First-principles data

Formula & Space group & Method & Remark & Net magnetic moment [μB/formula unit] \\
\hline
Ni4Pt5 & C2/m & DFT-r2SCAN & - & 5.61 \\
orthorhombic P2 Ti1 V1 & #44 & DFT-PBE & - & 0.29 \\
orthorhombic Co14 Fe1 Ga1 & #65 & DFT-r2SCAN & - & 29.18 \\
monoclinic H2 K1 O3 P1 S1 & #8 & r2SCAN0 & - & 0.00 \\
CsSb5Te8 & C2/m & r2SCAN+rVV10 & - & 0.00 \\
Ti2MoFe & P2/m & DFT-r2SCAN & doubtful & 0.47 \\
cubic Fe1 Ni4 Zr1 & #216 & DFT-PBEsol & - & 3.68 \\
rhombohedral Ca1 Fe2 O6 Sr1 & #155 & DFT-r2SCAN & - & 7.78 \\
SrV2O6 & Pnma & DFT-r2SCAN & - & 0.00 \\
hexagonal Fe3 La1 Sn2 & #191 & DFT-PBE & another spin order may be lower & 6.04 \\
rhombohedral C1 Te1 Y2 & #166 & DFT-HSE06 & - & 0.00 \\
Sr2CuCrO3S & P4/nmm & HSEsol & - & 0.00 \\
rhombohedral Ga1 Mo1 Sb1 Se5 & #160 & r2SCAN+rVV10 & - & 0.00 \\
Mo4BP3 & Cmcm & DFT-r2SCAN & - & 0.00 \\
Hf2N & P42/mnm & DFT-r2SCAN & - & 0.00 \\
rhombohedral Al1 Na1 S2 & #166 & r2SCAN+rVV10 & - & 0.00 \\
cubic B1 Rh6 Sc2 & #225 & DFT-r2SCAN & - & 0.00 \\
orthorhombic Ac1 O4 Ta1 & #62 & r2SCAN+rVV10 & - & 0.00 \\
cubic F3 W1 & #227 & r2SCAN+U+rVV10 & - & 0.00 \\
TiRuO4 & Cmmm & DFT-r2SCAN & - & 0.00 \\
tetragonal Ca1 Os1 Si1 & #129 & DFT-r2SCAN & - & 0.00 \\
In2GaAl9Sb12 & Pm & r2SCAN+rVV10 & - & 0.00 \\
orthorhombic Cd2 Hg1 O3 & #71 & DFT-r2SCAN & - & 0.00 \\
orthorhombic Be1 Cs2 I6 Sr1 & #36 & DFT-r2SCAN & - & 0.00 \\
tetragonal Cs1 K2 Mn1 S4 & #121 & DFT-HSE06 & another spin order may be lower & 2.0 \\
cubic Cd1 Li2 Sb1 & #225 & r2SCAN+rVV10 & - & 0.00 \\
orthorhombic Ba2 Ga1 La1 O5 & #57 & DFT-r2SCAN & - & 0.00 \\
orthorhombic Cu1 Hf1 K1 S3 & #63 & r2SCAN+rVV10 & - & 0.00 \\
monoclinic Ag2 In2 S3 Se1 & #5 & r2SCAN+rVV10 & - & 0.00 \\
hexagonal C1 Na1 O5 Pu1 & #194 & DFT-r2SCAN & - & 0.00 \\
Fr2MoAuI6 & Fm-3m & DFT-HSE06 & another spin order may be lower & 3.0 \\
monoclinic La1 Mn7 O12 & #12 & PBE+U & - & 28.0 \\